Calculated properties

## Rb2NaZnF6 in Fm-3m, no. 225
WC results
unit-cell volume: 603.0 Å³
number of formula units Z: 4

## ScTiMn4 in F-43m
optB88-vdW results
cell volume V: 315.2 Å³
number of atoms in the cell: 24

## SbTe in Pm, no. 6
r2SCAN+rVV10 results
volume of the unit cell: 318.7 Å³
number of formula units Z: 5

## SrSi6N8 in Imm2
GGA-PBEsol results
cell volume V (Z = 2): 353.1 Å³

## half-Heusler TiCoSb
r2SCAN+rVV10 results
unit-cell volume (Z = 4): 199.4 Å³
volume per atom: 16.61 Å³

## In3Li5O4 in Pm, no. 6
GGA-PBEsol results
unit-cell volume: 171.8 Å³
number of atoms in the cell: 12
volume per atom: 14.31 Å³

## HgSi2O4 in Imma, no. 74
r²SCAN results
conventional cell volume: 455.0 Å³
number of atoms in the cell: 28

## Rh2O3(II)-type In2O3
CHGNet 0.3.0 (machine-learned potential) results
unit cell volume (Z = 4): 256.4 Å³

## TiNbSbO6 in P-1, no. 2
r2SCAN+U results
conventional cell volume: 222.1 Å³
number of formula units Z: 2

## ZnGa5O8 in F-43m, no. 216
r²SCAN results
cell volume (56 atoms): 593.6 Å³
volume per atom: 10.60 Å³

## Ge7C in P3m1, no. 156
GFN1-xTB (tight binding) results
cell volume (Z = 1): 172.0 Å³
volume per atom: 21.50 Å³

## CuNb3Se6 in P6322, no. 182
r2SCAN+rVV10 results
unit cell volume: 412.8 Å³
number of formula units Z: 2

## Li2ZnGeS4 in C2, no. 5
GGA-PBEsol results
volume of the conventional unit cell (16 atoms): 314.5 Å³

## W2Ru in Cmmm, no. 65
GGA-PBEsol results
unit cell volume (12 atoms): 180.8 Å³

## ordered Zr0.5Ti0.5S2 in I-4m2, no. 119
PET-OMat-S (machine-learned potential) results
unit cell volume: 271.4 Å³
number of atoms in the cell: 12
volume per atom: 22.61 Å³

## Na4LiH5 in I4/mmm, no. 139
GGA-PBE results
unit cell volume: 260.8 Å³
number of formula units Z: 2
volume per atom: 13.04 Å³

## half-Heusler DyPtSb
CHGNet 0.3.0 (machine-learned potential) results
unit-cell volume: 289.2 Å³
number of atoms in the cell: 12
volume per atom: 24.10 Å³

## ordered Sn0.5Ge0.25Si0.25O2 in C2/m, no. 12
GGA-PBEsol results
volume of the conventional unit cell (48 atoms): 496.0 Å³

## R-Nb2O5 in C2/m
SevenNet-l3i5 (machine-learned potential) results
conventional cell volume: 205.8 Å³
number of atoms in the cell: 14

## ordered FeCoPd2As0.5P1.5 in Fmm2, no. 42
r²SCAN results
conventional cell volume (48 atoms): 617.1 Å³
volume per atom: 12.86 Å³

## CaAg2Sn2 in I4/mmm, no. 139
PET-OMat-S (machine-learned potential) results
unit-cell volume (Z = 2): 252.9 Å³

## LuCN2F in Cmcm
r²SCAN results
unit cell volume (20 atoms): 225.4 Å³

## MoSi3C4 in P3m1, no. 156
MACE-MPA-0 (machine-learned potential) results
unit-cell volume: 88.48 Å³
number of formula units Z: 1
volume per atom: 11.06 Å³

## Ti4Mo3 in R-3, no. 148
r²SCAN results
volume of the unit cell (hexagonal axes): 674.9 Å³
number of formula units Z: 6

## ordered La4SbTe2Se0.5S0.5 in C2/m, no. 12
r²SCAN results
volume of the unit cell (32 atoms): 1047 Å³

## ordered Cd0.5Zn0.5Se0.75Te0.25 in Cm, no. 8
Stillinger-Weber (force field) results
unit cell volume (16 atoms): 425.5 Å³

## ZnPtAs2 in R3m, no. 160
GGA-PBEsol results
cell volume (hexagonal axes, Z = 3): 258.7 Å³
volume per atom: 21.56 Å³

## ordered Cd0.75Hg0.25Se0.25S0.75 in Pm, no. 6
GGA-PBE results
unit-cell volume: 216.6 Å³
number of atoms in the cell: 8
volume per atom: 27.07 Å³

## ScCo2Zn in Cmcm
BEEF-vdW results
remark: doubtful
unit-cell volume (16 atoms): 216.0 Å³

## 1T-TiSe2
r2SCAN+rVV10 results
unit cell volume: 66.20 Å³
number of formula units Z: 1

## LiPtAl2 in Fm-3m
GGA-PBE results
unit cell volume (Z = 4): 225.8 Å³

## tetragonal SrSnO3
HSE results
unit cell volume (Z = 4): 264.7 Å³
volume per atom: 13.23 Å³